[PET-OMAD-S (machine-learned potential)] orthorhombic Be2Pd3 (#69): unit cell volume (Z = 4) = 233.4 Å³, volume per atom = 11.67 Å³
[MACE-MPA-0 (machine-learned potential)] orthorhombic Mg2ScSn3 (#65): cell volume V = 276.4 Å³, number of atoms in the cell = 12